First-principles data

r2SCAN meta-GGA run on Ba3SrY2Sb2O12 in R3 finished: elastic constant (C15) = 8.2 GPa
r2SCAN+rVV10 run on In7As3Sb4 in R3m finished: energy of formation = -0.2 eV/atom
HSE06 hybrid DFT run on Rb3LaPu2Se6 in C2/m finished: calculated least direct gap = 2.29 eV
r2SCAN meta-GGA run on YMo2Al4 in I4/mmm finished: bulk modulus = 141 GPa
r2SCAN meta-GGA run on Pd2PtAl2 in Cmc21 (remark: elastically unstable) finished: elastic constant (C44) = -30.6 GPa, elastic constant (C55) = 62.6 GPa, elastic constant (C66) = 45.6 GPa
r2SCAN+U+rVV10 shifted to the HSE06 gap run on MnC5O5I in Cmcm finished: refractive index at long wavelengths = 1.87, electronic permittivity = 3.49, refractive index at 589 nm = 1.92, birefringence at long wavelengths = 0.078, birefringence at 589 nm = 0.100, Abbe number = 21
AMSET without the carriers' screening of phonons (r2SCAN's bands fitted to HSE06's, with spin-orbit coupling) run on olivine-type Mg2GeS4 finished: mobility of holes at 300 K by AMSET = 10 cm²/(V s), peak power factor with holes at 300 K by AMSET = 3.6 μW/(cm K²), Seebeck coefficient with 10¹⁹ holes per cm³ at 300 K by AMSET = 376 μV/K, peak figure of merit with holes at 300 K for an assumed lattice = 0.10, mobility of holes at 300 K by AMSET along the second-best axis = 10 cm²/(V s), rate at which polar phonons scatter holes in the pure crystal at 300 K = 109.9 per ps
HSE06 hybrid DFT run on C18H34N4O6 in P-1 finished: calculated least direct gap = 4.93 eV, calculated band gap with spin-orbit coupling = 4.93 eV
r2SCAN+rVV10 run on C13H5F5O2 in P21 finished: elastic constant (C11) = 24.6 GPa, elastic constant (C12) = 9.4 GPa, elastic constant (C13) = 7.6 GPa, elastic constant (C22) = 17.7 GPa, elastic constant (C23) = 12.4 GPa, elastic constant (C33) = 17.1 GPa
DFT (PBEsol) run on La4ZnAg2Ga in R3m, R3m order with 25% unlike pairs finished: density of states within about 0.4 eV of the Fermi level = 0.966 states/eV per atom, energy relative to the R-3m order with 100% unlike pairs = -12.67 meV/atom
DFT (PBEsol) run on Co8NiB2Si4 in I-42m finished: density of states within about 0.4 eV of the Fermi level = 0.837 states/eV per atom
r2SCAN+rVV10 run on HfSnSe4 in C2/m, at 300 K finished: lattice thermal conductivity within one 100 nm grain (a) = 0.58 W/(m K), lattice thermal conductivity within one 100 nm grain (b) = 3.2 W/(m K), lattice thermal conductivity within one 100 nm grain (c) = 1.8 W/(m K)
r2SCAN meta-GGA run on HfMoSn2Se8 in C2/m (remark: not the ground state) finished: net moment = 0.2 μB/atom
r2SCAN meta-GGA run on Ce2HfNbN5 in Cmc21 finished: sizes of spin moments (with spin-orbit coupling, Ce) = 0.70 μB
RPA+ on r2SCAN's orbitals run on SiC, Ar migration by the interstitial mechanism, 4H, charge 0 (remark: At the highest saddle the closed shell isn't the lowest electronic state; this method missed its lab check) finished: migration barrier (within the (0 0 1) plane) = 1.98 eV
r2SCAN+rVV10 run on Rb3LiNp2S6 in C2/m finished: energy above hull = 12 meV/atom, cohesive energy = 4.43 eV/atom, density = 4.77 g/cm³, formation energy with spin-orbit coupling = -1.725 eV/atom